First-principles data

alpha-Al2O3 (space group R-3c), La on Al's site next to Zn on Al's site by HSE06 (remark: La_Al–Zn_Al(+3) may not be converged; the host may rearrange around La_Al–Zn_Al(+3); shallow levels aren't counted) → highest thermodynamically stable charge state 3 e
CrFeMgO4 (space group Imma) by r2SCAN+U (remark: without scattering by spins) → lattice thermal conductivity along the a axis at room temperature from the Boltzmann transport equation with r2SCAN+U 30.73 W/m·K, κ_lat,b (300 K, BTE, r²SCAN+U) 34.09 W/m·K, lattice thermal conductivity along the c axis at room temperature (BTE, r2SCAN+U) 31.52 W/m·K, phonon thermal conductivity κph in the direction where it is highest, from the Boltzmann equation with r2SCAN+U at room temperature 34.09 W/m·K, r2SCAN+U BTE mean phonon thermal conductivity at room temperature neglecting phonon-isotope scattering 32.43 W/m·K
O6SnSr2Ti (space group Fm-3m) by PBEsol → highest Γ-point phonon frequency of the simulation cell 820.4 cm-1
Ca8Ga2Ir (space group C2/m) by r2SCAN → imaginary part of the interband dielectric function at 0.5 eV 36, imaginary part of the interband dielectric function at 0.75 eV 31, imaginary part of the interband dielectric function at 1 eV 27, imaginary part of the interband dielectric function at 1.25 eV 19, imaginary part of the interband dielectric function at 1.5 eV 21, imaginary part of the interband dielectric function at 2 eV 15
Nd(OH)2Cl (neodymium hydroxychloride) (space group P21/m), electron transport by HSE06 → highest power factor normalised by the relaxation time at room temperature 4.0 ×10¹⁰ W/(m K² s), highest power factor normalised by the relaxation time at 600 K 12 ×10¹⁰ W/(m K² s), highest power factor normalised by the relaxation time at 900 K 23 ×10¹⁰ W/(m K² s)
BaCoPZn (space group P4/nmm) by r2SCAN+rVV10 → E_f -0.57 eV atom⁻¹
Li4GaBr5 (space group P3m1) by r2SCAN+rVV10 → electron mass m* in the basal (ab) plane 0.97 m₀
AgAl6CuTi4 (space group C2/m) by PBEsol → lowest ω_opt(Γ) (< 0 if imaginary) 105.5 cm-1
MgPd5Zr4 (space group P4/mmm) by r2SCAN → shear modulus of elasticity 16.8 GPa, elastic modulus (E) 48.3 GPa, Poisson ratio (ν) 0.44, calculated density 8.45 g/cc, bulk modulus 121 GPa, elastic anisotropy (universal index) 12
CdCl6CrRb2 (space group I4/mmm) by r2SCAN+U+rVV10 → me* 0.62 m₀
Zn2GeSiN4 (space group I-4), P on Si's site by HSE06 → (+/0) thermodynamic transition level above the valence band edge 3.96 eV, (+/0) thermodynamic transition level below the conduction band edge 0.04 eV
Cl2GaI2Y (space group P-1), (001)-plane biaxial strain: -1% by r2SCAN+rVV10 → cell volume per atom 34.5 Å3/atom
Ba4Br2SnTe (space group P2/m) by r2SCAN+rVV10 → imaginary part of the interband dielectric function at 3 eV 3.3, imaginary part of the interband dielectric function at 5 eV 4.8
Ca2Ge4Ni3Pt (space group P-4m2) by r2SCAN → D(EF) 0.43 per eV per atom
GePb4Te5 (space group Immm) by PBEsol (remark: without LO-TO splitting) → top zone-centre optical mode 126 cm-1
LiCdBN2 (space group I-4m2), on the lattice of LiMgBN2 by TASK → me* 0.47 m₀